DFT results

At the r2SCAN level, V3W4Mo4 in C2/m shows a volume-specific absorption cross-section σ_abs/V of a small sphere in H₂O (400–700 nm) of 10 μm²/μm³ and a volume-specific absorption cross-section σ_abs/V of a small sphere in H₂O (700–1350 nm) of 3.8 μm²/μm³.
At the r2SCAN level, La2Cu4GaSi3 in P-4m2 shows a volume-specific absorption cross-section σ_abs/V of a small sphere in H₂O (400–700 nm) of 16 μm²/μm³ and a volume-specific absorption cross-section σ_abs/V of a small sphere in H₂O (700–1350 nm) of 8.0 μm²/μm³.
According to r2SCAN, Ti2PdAl in P4/mmm has a volume-specific absorption cross-section σ_abs/V of a small sphere in H₂O (400–700 nm) of 17 μm²/μm³ and a volume-specific absorption cross-section σ_abs/V of a small sphere in H₂O (700–1350 nm) of 6.0 μm²/μm³.
According to r2SCAN, Zr5BN4 in I4/m has a volume-specific absorption cross-section σ_abs/V of a small sphere in H₂O (400–700 nm) of 29 μm²/μm³ and a volume-specific absorption cross-section σ_abs/V of a small sphere in H₂O (700–1350 nm) of 7.9 μm²/μm³.
According to r2SCAN, ScNiRuSn in F-43m has a volume-specific absorption cross-section σ_abs/V of a small sphere in H₂O (400–700 nm) of 14 μm²/μm³ and a volume-specific absorption cross-section σ_abs/V of a small sphere in H₂O (700–1350 nm) of 6.1 μm²/μm³.
At the r2SCAN level, Ca2RhPtP2 in Pmc21 shows a volume-specific absorption cross-section σ_abs/V of a small sphere in H₂O (400–700 nm) of 15 μm²/μm³ and a volume-specific absorption cross-section σ_abs/V of a small sphere in H₂O (700–1350 nm) of 3.5 μm²/μm³.
According to r2SCAN, SnAs3 in R-3m has a volume-specific absorption cross-section σ_abs/V of a small sphere in H₂O (400–700 nm) of 9.8 μm²/μm³ and a volume-specific absorption cross-section σ_abs/V of a small sphere in H₂O (700–1350 nm) of 5.8 μm²/μm³.
According to r2SCAN, YV2Si2 in I4/mmm has a volume-specific absorption cross-section σ_abs/V of a small sphere in H₂O (400–700 nm) of 15 μm²/μm³ and a volume-specific absorption cross-section σ_abs/V of a small sphere in H₂O (700–1350 nm) of 4.1 μm²/μm³.
According to r2SCAN, CoRh3 in Imm2 has a volume-specific absorption cross-section σ_abs/V of a small sphere in H₂O (400–700 nm) of 7.8 μm²/μm³ and a volume-specific absorption cross-section σ_abs/V of a small sphere in H₂O (700–1350 nm) of 2.3 μm²/μm³.
According to r2SCAN+U, A-site-ordered perovskite YCu3Mn4O12 in Im-3 has a volume-specific absorption cross-section σ_abs/V of a small sphere in H₂O (400–700 nm) of 9.9 μm²/μm³ and a volume-specific absorption cross-section σ_abs/V of a small sphere in H₂O (700–1350 nm) of 4.2 μm²/μm³.
According to r2SCAN, Y4Al5Si2 in P2/m has a volume-specific absorption cross-section σ_abs/V of a small sphere in H₂O (400–700 nm) of 14 μm²/μm³ and a volume-specific absorption cross-section σ_abs/V of a small sphere in H₂O (700–1350 nm) of 5.8 μm²/μm³.
According to r2SCAN, TiMoZn2 in P4/mmm has a volume-specific absorption cross-section σ_abs/V of a small sphere in H₂O (400–700 nm) of 10 μm²/μm³ and a volume-specific absorption cross-section σ_abs/V of a small sphere in H₂O (700–1350 nm) of 4.5 μm²/μm³.
According to r2SCAN, Mg5Cu2Ga5 in C2/m has a volume-specific absorption cross-section σ_abs/V of a small sphere in H₂O (400–700 nm) of 9.5 μm²/μm³ and a volume-specific absorption cross-section σ_abs/V of a small sphere in H₂O (700–1350 nm) of 3.1 μm²/μm³.
At the r2SCAN level, Ti3Au2Ga3 in Immm shows a volume-specific absorption cross-section σ_abs/V of a small sphere in H₂O (400–700 nm) of 12 μm²/μm³ and a volume-specific absorption cross-section σ_abs/V of a small sphere in H₂O (700–1350 nm) of 4.8 μm²/μm³.
At the r2SCAN level, Y3Ir2Sn4 in C2/m shows a volume-specific absorption cross-section σ_abs/V of a small sphere in H₂O (400–700 nm) of 14 μm²/μm³ and a volume-specific absorption cross-section σ_abs/V of a small sphere in H₂O (700–1350 nm) of 5.6 μm²/μm³.
At the r2SCAN level, Hf2NbN3 in C2/m shows a volume-specific absorption cross-section σ_abs/V of a small sphere in H₂O (400–700 nm) of 27 μm²/μm³ and a volume-specific absorption cross-section σ_abs/V of a small sphere in H₂O (700–1350 nm) of 2.3 μm²/μm³.
At the r2SCAN+rVV10 level, BaPtSb in P-6m2 shows a volume-specific absorption cross-section σ_abs/V of a small sphere in H₂O (400–700 nm) of 29 μm²/μm³ and a volume-specific absorption cross-section σ_abs/V of a small sphere in H₂O (700–1350 nm) of 4.7 μm²/μm³.
According to r2SCAN, Sc2Ni2Sn in P4/mbm has a volume-specific absorption cross-section σ_abs/V of a small sphere in H₂O (400–700 nm) of 15 μm²/μm³ and a volume-specific absorption cross-section σ_abs/V of a small sphere in H₂O (700–1350 nm) of 4.7 μm²/μm³.
According to r2SCAN+rVV10, YRhBi2 in P4/nmm has a volume-specific absorption cross-section σ_abs/V of a small sphere in H₂O (400–700 nm) of 20 μm²/μm³ and a volume-specific absorption cross-section σ_abs/V of a small sphere in H₂O (700–1350 nm) of 5.1 μm²/μm³.
According to r2SCAN, CaMgNiGe2 in I-4m2 has a volume-specific absorption cross-section σ_abs/V of a small sphere in H₂O (400–700 nm) of 17 μm²/μm³ and a volume-specific absorption cross-section σ_abs/V of a small sphere in H₂O (700–1350 nm) of 9.7 μm²/μm³.
At the r2SCAN+rVV10 level, Sr3YSe4 in Cmmm shows a volume-specific absorption cross-section σ_abs/V of a small sphere in H₂O (400–700 nm) of 2.1 μm²/μm³ and a volume-specific absorption cross-section σ_abs/V of a small sphere in H₂O (700–1350 nm) of 23 μm²/μm³.
At the r2SCAN level, Hf2IrCu in P21/m shows a volume-specific absorption cross-section σ_abs/V of a small sphere in H₂O (400–700 nm) of 15 μm²/μm³ and a volume-specific absorption cross-section σ_abs/V of a small sphere in H₂O (700–1350 nm) of 5.0 μm²/μm³.
According to r2SCAN, PtTi3N2 in P63/mmc has a volume-specific absorption cross-section σ_abs/V of a small sphere in H₂O (400–700 nm) of 18 μm²/μm³ and a volume-specific absorption cross-section σ_abs/V of a small sphere in H₂O (700–1350 nm) of 4.4 μm²/μm³.
According to r2SCAN, Rh7Al3 in C2/m has a volume-specific absorption cross-section σ_abs/V of a small sphere in H₂O (400–700 nm) of 12 μm²/μm³ and a volume-specific absorption cross-section σ_abs/V of a small sphere in H₂O (700–1350 nm) of 3.3 μm²/μm³.
According to r2SCAN, Y5In2Si2 in Cmce has a volume-specific absorption cross-section σ_abs/V of a small sphere in H₂O (400–700 nm) of 20 μm²/μm³ and a volume-specific absorption cross-section σ_abs/V of a small sphere in H₂O (700–1350 nm) of 6.9 μm²/μm³.
According to r2SCAN, HfCrGe in I4/mmm has a volume-specific absorption cross-section σ_abs/V of a small sphere in H₂O (400–700 nm) of 15 μm²/μm³ and a volume-specific absorption cross-section σ_abs/V of a small sphere in H₂O (700–1350 nm) of 4.8 μm²/μm³.
According to r2SCAN, TiVW2 in Immm has a volume-specific absorption cross-section σ_abs/V of a small sphere in H₂O (400–700 nm) of 12 μm²/μm³ and a volume-specific absorption cross-section σ_abs/V of a small sphere in H₂O (700–1350 nm) of 4.7 μm²/μm³.
According to r2SCAN, Pd2InGe in P21/m has a volume-specific absorption cross-section σ_abs/V of a small sphere in H₂O (400–700 nm) of 18 μm²/μm³ and a volume-specific absorption cross-section σ_abs/V of a small sphere in H₂O (700–1350 nm) of 5.9 μm²/μm³.
According to r2SCAN, Sc3TiCo4 in P4/mmm has a volume-specific absorption cross-section σ_abs/V of a small sphere in H₂O (400–700 nm) of 10 μm²/μm³ and a volume-specific absorption cross-section σ_abs/V of a small sphere in H₂O (700–1350 nm) of 6.8 μm²/μm³.
According to r2SCAN, Zn2Pt2O7 in Fd-3m has a volume-specific absorption cross-section σ_abs/V of a small sphere in H₂O (400–700 nm) of 5.4 μm²/μm³ and a volume-specific absorption cross-section σ_abs/V of a small sphere in H₂O (700–1350 nm) of 16 μm²/μm³.
At the r2SCAN level, Sr2Au3GaSn4 in P-4m2 shows a volume-specific absorption cross-section σ_abs/V of a small sphere in H₂O (400–700 nm) of 16 μm²/μm³ and a volume-specific absorption cross-section σ_abs/V of a small sphere in H₂O (700–1350 nm) of 6.1 μm²/μm³.
At the r2SCAN level, MgTiZn2 in P4/mmm shows a volume-specific absorption cross-section σ_abs/V of a small sphere in H₂O (400–700 nm) of 11 μm²/μm³ and a volume-specific absorption cross-section σ_abs/V of a small sphere in H₂O (700–1350 nm) of 5.6 μm²/μm³.